First-principles data

r2SCAN run on SrAg2BiF8 (P-1) finished: total magnetic moment per atom = 0.08 μ_B/atom
r2SCAN+rVV10 run on Cs4AlSbCl12 (No. 123) finished: electron DOS effective mass = 1.3 m_0, effective conduction band density of states (300 K) = 3.7e+19 per cm³, energy separation to the next conduction band = 3.95 eV, effective mass of a hole (m*h) = 2.7 m_0, mh* (DOS) = 3.7 m_0, hole effective density of states (Nv) at room temperature = 1.8e+20 per cm³
r2SCAN run on YAuSi (Immm) finished: CIELAB lightness L* = 76, CIELAB red-green coordinate a* = 4, yellowness (b*) = 12, metric chroma C*ab = 13
r2SCAN run on Hf3AlSi2 (No. 63) finished: total magnetic moment per atom = 0.00 μ_B/atom
r2SCAN run on KSc2Ta3N6 (P-6m2) finished: formation energy per atom = -1.50 eV per atom
r2SCAN run on Ca2YPt3 (Cmmm) finished: mean Ca Bader volume = 12.7 Å^3, mean Y Bader volume = 14.0 Å^3, mean Pt Bader volume = 28.8 Å^3
r2SCAN shifted to the HSE06 gap run on RbMnZnH6 (No. 187) finished: n⊥c (λ = 589 nm) = 3.73, index of refraction along c at a wavelength of 589 nm = 1.86
r2SCAN run on Tl2Ga2Sb2O7 (No. 164) finished: energy separation between the two highest valence bands = 0.00 eV
r2SCAN run on Ba2Rh4BiSb3 (No. 115) finished: number of 5p electrons per barium atom in filled states = 6.0, mean energy of the filled barium 5p states measured from the Fermi level = -13.38 eV, number of 4d electrons per rhodium atom in filled states = 8.6, mean energy of the filled rhodium 4d states measured from the Fermi level = -2.25 eV, number of 6s electrons per bismuth atom in filled states = 1.7, mean energy of the filled bismuth 6s states measured from the Fermi level = -11.27 eV
r2SCAN run on Ag2SO3 (No. 14) finished: principal component of the electric field gradient at the sulfur site = -14.6 ×10²¹ V/m², S quadrupolar asymmetry parameter ηQ = 0.05, magnitude of the S quadrupole coupling constant = 24.5 MHz, highest S NQR frequency = 12.2 MHz
r2SCAN run on Ti2CoPtNi2Zn2 (No. 21) finished: calculated bandgap = 0.00 eV
HSE06 run on CaMn2N2 (No. 164) finished: calculated minimum direct energy gap = 1.37 eV
AMSET (on r2SCAN's bands) run on alpha-Bi4(P2Se6)3 finished: electron mobility in the photodiode = 3.3 cm²/(V s), hole drift mobility in the photodiode = 3.3 cm²/(V s)
r2SCAN run on PtGe2 (No. 58) finished: bulk elastic modulus = 128 GPa
r2SCAN+rVV10 run on Sn2OF2 (110) (No. 12), top layer F, then Sn finished: outward relaxation of surface F atoms relative to the slab center = -0.14 Å
BEEF-vdW run on CdPbP2 (I-42d) finished: frequency of the lowest Γ-point optical mode (negative values denote imaginary frequencies) = 46.65 cm^-1